Rb2CaO2 (Ibam, orthorhombic)
functional: DFT-r2SCAN
total magnetic moment: 0.00 μB/formula unit

CaPtGa4 (Cmcm, orthorhombic)
functional: DFT-r2SCAN
total spin moment: 0.00 μB per formula unit

L12 Mn3Ir (Pm-3m, cubic)
functional: r²SCAN+rVV10
magnetic moment: 3.67 μB/formula unit

MnFe3Pd3Ni (Pmm2, orthorhombic)
functional: mBEEF
remark: another spin order may be lower
net moment: 15.02 μB per formula unit